1. RbGeI3 (No. 221): PET-MAD-S 1.6 (machine-learned potential) volume of the conventional unit cell 206.1 Å³, number of formula units Z 1
2. ZnGa2SiP4 (No. 121): r2SCAN meta-GGA volume of the conventional unit cell (16 atoms) 313.1 Å³